Simulation summary

Calculations on CoPd₈ in I4/mmm, tetragonal with DFT (PBEsol) yield a current-weighted electron mean free path at 300 K of 34 nm and a conductivity spin polarization (σ_maj − σ_min)/(σ_maj + σ_min) of 79 %.
With DFT (PBEsol), we obtain for Sc₂FeRh₅B₂ in P4/mbm, tetragonal a current-weighted electron mean free path at 300 K of 7.1 nm and a conductivity spin polarization (σ_maj − σ_min)/(σ_maj + σ_min) of 41 %.
Calculations on Ni₃Pt in Pmmm, orthorhombic with DFT (PBEsol) yield a current-weighted electron mean free path at 300 K of 38 nm and a conductivity spin polarization (σ_maj − σ_min)/(σ_maj + σ_min) of 73 %.